{"formula": "Sr2GeTcO6", "sg": "Cmmm", "xc": "r2SCAN+rVV10", "cell volume (40 atoms) [Å³]": 466.0}
{"formula": "Cu3Ti", "sg": "Fm-3m", "xc": "HSE06", "cell volume [Å³]": 206.5, "number of formula units Z": 4}
{"formula": "KLaGeS4", "sg": "P2_1", "xc": "r2SCAN", "cell volume V [Å³]": 379.7, "number of atoms in the cell": 14}
{"formula": "Al6PAs3Sb2", "sg": "P-4m2", "xc": "TM", "volume of the unit cell (Z = 1) [Å³]": 289.9}